First-principles data

[PET-OMat-S+D3(BJ) (machine-learned potential)] BaSe4W in #141, +1% biaxial strain in the (001) plane: strain energy per atom = 1.052 meV atom⁻¹, average in-plane stress (tensile positive) = 0.466 GPa